Simulation summary

## hexagonal MoTe2, V_Te defect
r2SCAN+rVV10 with HSE06 band edges results
transition level above valence band (0/-1): 0.85 eV
transition level below conduction band (0/-1): 0.33 eV

## Cu3Tb3Sb4 (I-43d, No. 220), Mg_Cu defect
r2SCAN with HSE06 band edges results
remark: further charges may be stable; 4f levels left out
transition level above valence band (+1/0): 0.57 eV
transition level below conduction band (+1/0): 0.01 eV

## tetradymite-type Bi2Te2Se (R-3m), Pb on Bi's site
r2SCAN+rVV10 with HSE06 band edges results
transition level above valence band (0/-1): 0.00 eV
transition level below conduction band (0/-1): 0.70 eV

## VZn2BiO6 (P-1, No. 2), Cr_Zn defect, site multiplicity 2, Wyckoff letter i, coordinates 0.28, 0.39, 0.67
HSE06 results
transition level above valence band (0/-1): 3.24 eV
transition level below conduction band (0/-1): 0.81 eV

## β-Ga2O3, C_O–Mg_Ga complex
HSE06 results
remark: C_O–Mg_Ga(+5) has rearranged away from the named sites; C_O–Mg_Ga(+5) may not be converged; the host may rearrange around C_O–Mg_Ga(+3); the host may rearrange around C_O–Mg_Ga(+5)
transition level above valence band (+5/+3): 2.11 eV
transition level below conduction band (+5/+3): 2.08 eV

## Sn2OCN2 (Pccn, No. 56), V_O defect
DD-RSH-CAM results
remark: further charges may be stable
transition level above valence band (+2/+1): 0.62 eV
transition level below conduction band (+2/+1): 1.86 eV
transition level above valence band (+1/0): 0.89 eV
transition level below conduction band (+1/0): 1.58 eV

## SrCuSF (P4/nmm), interstitial H
r2SCAN with HSE06 band edges results
transition level above valence band (+1/0): 1.33 eV
transition level below conduction band (+1/0): 1.54 eV
transition level above valence band (0/-1): 1.55 eV
transition level below conduction band (0/-1): 1.32 eV

## nordenskiöldine (CaSnB2O6), N_O defect
DD-RSH-CAM results
transition level above valence band (0/-1): 4.84 eV
transition level below conduction band (0/-1): 3.14 eV